First-principles data

compound & symmetry & case & method & result \\
\hline
Cu$_2$SiTe$_2$Se & Cmc2$_1$ & at a temperature of 300 K & DFT (r2SCAN) & size of cubic forces relative to harmonic forces in per cent for classical thermal motion 23; 100 × τ$_{4ph}$⁻¹/τ$_{total}$⁻¹ for heat-carrying modes 13; tunnelling contribution as a percentage of thermal conductivity 2 \\
CsZr$_2$(AsO$_4$)$_3$ & R$\bar{3}$c & at a temperature of 300 K & DFT (r2SCAN) & size of cubic forces relative to harmonic forces in per cent for classical thermal motion 15 \\
Ca$_3$RuO$_6$ & R$\bar{3}$ & at a temperature of 300 K & DFT (r2SCAN) & size of cubic forces relative to harmonic forces in per cent for classical thermal motion 16; 100 × τ$_{4ph}$⁻¹/τ$_{total}$⁻¹ for heat-carrying modes 3; tunnelling contribution as a percentage of thermal conductivity 7 \\
CuAlTeSe & Cc & at a temperature of 300 K & DFT (r2SCAN) & size of cubic forces relative to harmonic forces in per cent for classical thermal motion 20; 100 × τ$_{4ph}$⁻¹/τ$_{total}$⁻¹ for heat-carrying modes 13; tunnelling contribution as a percentage of thermal conductivity 1 \\
bismuth diselenide (BiSe$_2$) & C2/m & at a temperature of 300 K & r2SCAN+rVV10 & size of cubic forces relative to harmonic forces in per cent for classical thermal motion 20; 100 × τ$_{4ph}$⁻¹/τ$_{total}$⁻¹ for heat-carrying modes 10; tunnelling contribution as a percentage of thermal conductivity 5 \\
β-calcium chromite & - & at a temperature of 300 K & r2SCAN+U & size of cubic forces relative to harmonic forces in per cent for classical thermal motion 13; 100 × τ$_{4ph}$⁻¹/τ$_{total}$⁻¹ for heat-carrying modes 3; tunnelling contribution as a percentage of thermal conductivity 3 \\
Chevrel phase CeMo$_6$S$_8$ & - & at a temperature of 300 K & DFT (r2SCAN) & size of cubic forces relative to harmonic forces in per cent for classical thermal motion 14; 100 × τ$_{4ph}$⁻¹/τ$_{total}$⁻¹ for heat-carrying modes 10; tunnelling contribution as a percentage of thermal conductivity 4 \\
Sr$_7$Os$_4$O$_{19}$ & C2/m & at a temperature of 300 K & DFT (r2SCAN) & size of cubic forces relative to harmonic forces in per cent for classical thermal motion 17; 100 × τ$_{4ph}$⁻¹/τ$_{total}$⁻¹ for heat-carrying modes 11; tunnelling contribution as a percentage of thermal conductivity 24 \\
K2Cu2ThS4 & C2/m & at 300 K & DFT (r2SCAN) & size of cubic forces relative to harmonic forces in per cent for classical thermal motion 23; 100 × τ$_{4ph}$⁻¹/τ$_{total}$⁻¹ for heat-carrying modes 17; tunnelling contribution as a percentage of thermal conductivity 9 \\
Na2Mg2FeH8 & Pbam & at 300 K & DFT (r2SCAN) & size of cubic forces relative to harmonic forces in per cent for classical thermal motion 20; tunnelling contribution as a percentage of thermal conductivity 6 \\
Nd$_4$O$_4$Se$_3$ & Amm2 & at a temperature of 300 K & DFT (r2SCAN) & size of cubic forces relative to harmonic forces in per cent for classical thermal motion 17; 100 × τ$_{4ph}$⁻¹/τ$_{total}$⁻¹ for heat-carrying modes 6; tunnelling contribution as a percentage of thermal conductivity 4 \\
BaBiO2I & Cmcm & at 600 K & DFT (r2SCAN) & size of cubic forces relative to harmonic forces in per cent for classical thermal motion 25; 100 × τ$_{4ph}$⁻¹/τ$_{total}$⁻¹ for heat-carrying modes 15; tunnelling contribution as a percentage of thermal conductivity 11 \\